Computed values

crystal & space group & method & remark & result \\
\hline
Heusler Ni₂TiIn & - & MACE-MPA-0 (a learned potential that was trained on PBE), at its own relaxed structure and not DFT's & - & unit cell volume 230.1 Å³; number of atoms in the cell 16; volume per atom 14.38 Å³ \\
CrFeAs & P-62m & PBE & not the ground state & unit cell volume (Z = 3) 116.6 Å³ \\
O1 Pb1 & #225 & vdW-DF-cx & - & unit cell volume 142.6 Å³; number of formula units Z 4; volume per atom 17.83 Å³ \\
Er1 Nb1 O2 & #166 & SevenNet-l3i5 (machine-learned potential) & - & unit cell volume (hexagonal axes) 152.5 Å³; number of formula units Z 3; volume per atom 12.71 Å³ \\